Simulation summary

* Ni2CuS4 (space group Fd-3m): DFT-PBE conventional cell volume (56 atoms) 883.1 Å³, volume per atom 15.77 Å³
* In4Te2SeS (space group P3m1): vdW-DF-C09 conventional cell volume 252.6 Å³, number of atoms in the cell 8
* Zr3Y5N8 (space group R-3m): DFT-r2SCAN conventional cell volume (hexagonal axes) 647.0 Å³, number of formula units Z 3, volume per atom 13.48 Å³
* δ-aluminum oxide hydroxide (space group Pmn21): DFT-PBEsol conventional cell volume (Z = 2) 56.16 Å³
* Mo2NbHf (space group P2/m): DFT-r2SCAN conventional cell volume (4 atoms) 69.67 Å³
* CSi3O8 (space group P3): DFT-PBE conventional cell volume (Z = 1) 162.6 Å³, volume per atom 13.55 Å³
* Cs3U2NpSe6 (space group C2/m): r²SCAN+rVV10 conventional cell volume (24 atoms) 813.8 Å³, volume per atom 33.91 Å³
* ilmenite NaBiO3 (space group R-3): MACE-MPA-0 (machine-learned potential) conventional cell volume (hexagonal axes, Z = 6) 451.1 Å³
* K4AtBr3 (space group Cmmm): r²SCAN+rVV10 conventional cell volume (16 atoms) 604.6 Å³
* In2Li2SiSe6 (space group Cc): optB88-vdW conventional cell volume (Z = 4) 1131 Å³, volume per atom 25.71 Å³
* InRh2Mg (space group Fm-3m): DFT-HSE06 conventional cell volume 247.9 Å³, number of formula units Z 4
* SnIrMnMg (space group F-43m): DFT-r2SCAN conventional cell volume (16 atoms) 263.4 Å³
* Ga3InAs2P2 (space group Amm2): DFT-r2SCAN conventional cell volume 365.3 Å³, number of formula units Z 2, volume per atom 22.83 Å³
* Sc4Zr5 (space group I4/mmm): PET-MAD-S 1.6 (machine-learned potential) conventional cell volume 434.8 Å³, number of formula units Z 2
* Sr5Sb2O2 (space group Ima2): r²SCAN+rVV10 conventional cell volume 1053 Å³, number of formula units Z 4
* ZnHg2MgTe3S (space group Cm): DFT-r2SCAN conventional cell volume 488.0 Å³, number of atoms in the cell 16
* SnBi2O2F4 (space group Cmcm): DFT-PBE conventional cell volume (36 atoms) 610.2 Å³
* tetragonal caesium superoxide (space group I4/mmm): CHGNet 0.3.0 (machine-learned potential) conventional cell volume (Z = 2) 153.2 Å³, volume per atom 25.53 Å³
* PtIn2 (space group Fm-3m): SCAN conventional cell volume (12 atoms) 255.2 Å³
* PdPtGeSi (space group P4mm): DFT-HSE06 conventional cell volume (4 atoms) 59.89 Å³, volume per atom 14.97 Å³
* purple plague (AuAl2) (space group Fm-3m): SCAN conventional cell volume (12 atoms) 213.9 Å³
* MnLa2LiO6 (space group P21/c): r²SCAN+U conventional cell volume (20 atoms) 229.2 Å³
* MoSi2-type PdZr2 (space group I4/mmm): DFT-r2SCAN conventional cell volume (6 atoms) 120.1 Å³
* LaCa2N (space group P4/nmm): r²SCAN+rVV10 conventional cell volume (8 atoms) 231.0 Å³
* VSe5 (space group Cmcm): r²SCAN+D4 conventional cell volume 577.7 Å³, number of atoms in the cell 24
* Hf2ZrMoN4 (space group P3m1): MACE-MPA-0 (machine-learned potential) conventional cell volume (Z = 1) 94.39 Å³
* Pt6GdSi3 (space group P63/m): DFT-r2SCAN conventional cell volume (Z = 2) 328.2 Å³
* L12 Ni3Pd (space group Pm-3m): WC conventional cell volume (Z = 1) 46.53 Å³, volume per atom 11.63 Å³
* Ga(NH3)H3 (ammonia gallane) (space group Pmn21): DFT-r2SCAN conventional cell volume 180.5 Å³, number of formula units Z 2
* Sn2CuY (space group P4/nmm): DFT-r2SCAN conventional cell volume 179.4 Å³, number of formula units Z 2
* AgCdICl2 (space group Cm): DFT-PBEsol conventional cell volume 574.2 Å³, number of atoms in the cell 20, volume per atom 28.71 Å³
* HfMoC2 (space group P-3m1): SevenNet-0 (machine-learned potential) conventional cell volume (4 atoms) 47.19 Å³